DFT results

When KNaLi12S7 (I4mm) is calculated with the Bethe-Salpeter equation (on r²SCAN's bands), the ΔEST is 75.3 meV, the Eb^BSE (lowest singlet exciton) is 0.355 eV and the E(first non-dark singlet) − E(S1) is 0.000 meV.